ScInSe2 (R-3m, No. 166) (temperature: 300, bands: hse06, carriers: electrons, doping: 19) was studied in AMSET without the carriers' screening of phonons (r²SCAN's bands fitted to HSE06's, with spin-orbit coupling), where its n-type Seebeck coefficient S (10¹⁹ cm⁻³, 300 K, AMSET) equals -315 uV/K, its n-type PF_max at 300 K calculated with AMSET equals 8.6 μW/(cm K²), its maximum n-type power factor along the best axis at 300 K (AMSET) equals 12.1 μW/(cm K²), its AMSET n-type PF_best/PF_worst at 300 K and the optimal doping for the best axis equals 4.5 and its peak dimensionless figure of merit for electron carriers at 300 K with an assumed phonon thermal conductivity κph equals 0.19.
Within r2SCAN meta-GGA, La3Al2Ge2 (C2/m, No. 12) is found to have an average interband ε₂ between 800 and 2500 nm of 24.
Within r²SCAN+rVV10, C8H40N4O16P4 (P21/c) is found to have a calculated band-gap energy of 6.53 eV.
Within r²SCAN with HSE06 band edges, the point defect Zr_Er in zircon-type ErPO4 (remark: 4f levels left out) is found to have an E(+/0) - E_VBM of 5.26 eV and an E_CBM - E(+/0) of 2.83 eV.
La5Ni2Cu5 (C2/m, No. 12) was studied in r2SCAN meta-GGA, where its atomic volume equals 22.4 Å³/atom.
Y2SiI2 (R-3m, No. 166) was studied in r²SCAN+rVV10, where its ab-plane hole mass equals 0.62 m_e and its m*h,∥c equals 10 m_e.
Within r2SCAN meta-GGA, MgGa2SiN4 (I-42m) is found to have a magnetization M of 0.00 Bohr magnetons per atom.
Sc4AuGa3 (Pmm2) was studied in r2SCAN meta-GGA, where its nearest-neighbour spacing d(Ga–Ga) equals 2.64 Å, its minimum gold–gallium bond distance d_min equals 2.72 Å, its minimum scandium–gallium bond distance d_min equals 2.81 Å and its minimum scandium–gold bond distance d_min equals 2.82 Å.
Measurements on TiS (hexagonal, P63/mmc) find a density of 4.46 g/cm³ (theoretical density). Within r2SCAN meta-GGA, TiS (I41md) is found to have a shear elastic modulus of 109 GPa, an elastic modulus (E) of 264 GPa, a Poisson's ratio (μ) of 0.21, a crystal density of 4.48 g/cm3, an incompressibility K of 150 GPa and an A^U of 0.12.
Within DFT (PBEsol), NaLiSeO4 (I-4) is found to have a single-crystal elastic constant C33 of 34.73 GPa, a single-crystal elastic constant C44 of 11.32 GPa, a Poisson's ratio νH in the Hill approximation of 0.361, a longitudinal wave velocity of the polycrystalline aggregate of 4.096 km/s, an isotropic aggregate VS of 1.910 km/s and a θD from elastic constants of 259.7 K.
Within r2SCAN meta-GGA, BaZn2SnSi (I4mm, No. 107) is found to have an imaginary dielectric function ε2 (interband only) at 0.5 eV of 18, an imaginary dielectric function ε2 (interband only) at 0.75 eV of 15, an imaginary dielectric function ε2 (interband only) at 1 eV of 15, an imaginary dielectric function ε2 (interband only) at 1.25 eV of 19, an imaginary dielectric function ε2 (interband only) at 1.5 eV of 20 and an imaginary dielectric function ε2 (interband only) at 2 eV of 23.
Within r2SCAN meta-GGA, TaNiIrZn (I-4m2, No. 119) is found to have an elastic stiffness constant C11 of 273 GPa, an elastic stiffness constant C12 of 226 GPa, an elastic stiffness constant C13 of 200 GPa, an elastic stiffness constant C33 of 372 GPa, an elastic stiffness constant C44 of 114 GPa and an elastic stiffness constant C66 of 160 GPa.